First-principles data

Crystal & Symmetry & Method & Remark & Mixing enthalpy with respect to P4/mmm YZr2Rh3 and P4/mmm YZr2Pt3 [meV atom⁻¹] \\
\hline
YZr2Pt2Rh & I4mm & PET-MAD-S 1.6 (machine-learned potential) & doubtful: the cell and its end members may not have kept one structure & -6.086 \\